{"compound": "rhombohedral ordered Mg0.5Hg0.5O", "space_group": "R-3m, No. 166", "method": "HSE06, on the structure from r²SCAN", "electronic permittivity in HSE06": 4.52}
{"compound": "KBO2", "space_group": "R-3c", "method": "HSE06, on the structure from r²SCAN", "electronic permittivity in HSE06": 2.27}
{"compound": "monoclinic Rb2TeS4", "space_group": "C2/m, No. 12", "method": "HSE06, on the structure from r²SCANh", "electronic permittivity in HSE06": 5.24}